hexagonal Hg(SH)Br (P6_3mc)
functional: r2SCAN+rVV10
conventional cell volume (Z = 2): 174.9 Å³

HgZnSeTe (P3m1)
functional: DFT-r2SCAN
conventional cell volume: 347.1 Å³
number of formula units Z: 3

rock-salt PbTe
functional: LAK
conventional cell volume: 302.4 Å³
number of atoms in the cell: 8
volume per atom: 37.80 Å³

B1 CdSe
functional: PET-MAD-S 1.6 (machine-learned potential)
conventional cell volume: 183.4 Å³
number of atoms in the cell: 8

tetragonal LaYAl2O6 (P4/mmm)
functional: DFT-PBEsol
conventional cell volume (10 atoms): 103.5 Å³

triclinic Zn3Ni5Fe16O32 (P1)
functional: r2SCAN+U
conventional cell volume: 591.9 Å³
number of formula units Z: 1

cubic Rb2AgRhI6 (Fm-3m)
functional: r2SCAN+rVV10
conventional cell volume: 1438 Å³
number of formula units Z: 4

rhombohedral Cs3SbTe3 (R3m)
functional: DFT-r2SCAN
conventional cell volume (hexagonal axes): 1020 Å³
number of formula units Z: 3

Rb3P (P6/mmm)
functional: DFT-r2SCAN
conventional cell volume: 220.6 Å³
number of formula units Z: 1
volume per atom: 55.16 Å³

wurtzstannite Cu2HgGeS4
functional: DFT-r2SCAN
conventional cell volume: 318.4 Å³
number of atoms in the cell: 16
volume per atom: 19.90 Å³

CrB-type YSi (Cmcm)
functional: DFT-r2SCAN
conventional cell volume (Z = 4): 173.8 Å³

pyrite-type SnO2
functional: PET-OMat-S (machine-learned potential)
conventional cell volume: 138.6 Å³
number of formula units Z: 4
volume per atom: 11.55 Å³

orthorhombic La2CeCuS5 (Cmc2_1)
functional: DFT-r2SCAN
conventional cell volume: 823.3 Å³
number of formula units Z: 4

HfWSiGe (P21/m)
functional: DFT-PBEsol
conventional cell volume: 128.2 Å³
number of atoms in the cell: 8

orthorhombic Ta5Nb3N8 (Amm2)
functional: DFT-PBEsol
conventional cell volume: 334.0 Å³
number of formula units Z: 2

rhombohedral WCl6 (R-3)
functional: MS2
conventional cell volume (hexagonal axes): 616.8 Å³
number of atoms in the cell: 21